Computed values

Within HSE06+SOC, holes in the valence band of wurtzite BeO (P63mc) is found to have a Seebeck coefficient at 300 K and a carrier concentration of 1e+18 cm⁻³ of 616 μV/K, a Seebeck coefficient at 300 K and a carrier concentration of 1e+19 cm⁻³ of 420 μV/K, a Seebeck coefficient at 300 K and a carrier concentration of 1e+20 cm⁻³ of 243 μV/K and a Seebeck coefficient at 300 K and a carrier concentration of 1e+21 cm⁻³ of 110 μV/K.
Holes in Mg3Nb2O8 (C2/m) was studied in r2SCAN+SOC, where its Seebeck coefficient at 300 K and a carrier concentration of 1e+18 cm⁻³ equals 754 μV/K, its Seebeck coefficient at 300 K and a carrier concentration of 1e+19 cm⁻³ equals 556 μV/K, its Seebeck coefficient at 300 K and a carrier concentration of 1e+20 cm⁻³ equals 358 μV/K and its Seebeck coefficient at 300 K and a carrier concentration of 1e+21 cm⁻³ equals 165 μV/K.
Within HSE06+SOC, negative charge carriers (e⁻) in NbV3O10 (P-4m2) is found to have a Seebeck coefficient at 300 K and a carrier concentration of 1e+18 cm⁻³ of -648 μV/K, a Seebeck coefficient at 300 K and a carrier concentration of 1e+19 cm⁻³ of -450 μV/K, a Seebeck coefficient at 300 K and a carrier concentration of 1e+20 cm⁻³ of -252 μV/K and a Seebeck coefficient at 300 K and a carrier concentration of 1e+21 cm⁻³ of -70 μV/K.
Within HSE06+SOC, electrons in C8H6CdClN3O3S (P21) (remark: The electrons are so heavy that they may hop rather than move in bands, which the calculation assumes) is found to have a Seebeck coefficient at 300 K and a carrier concentration of 1e+18 cm⁻³ of -762 μV/K, a Seebeck coefficient at 300 K and a carrier concentration of 1e+19 cm⁻³ of -563 μV/K, a Seebeck coefficient at 300 K and a carrier concentration of 1e+20 cm⁻³ of -364 μV/K and a Seebeck coefficient at 300 K and a carrier concentration of 1e+21 cm⁻³ of -159 μV/K.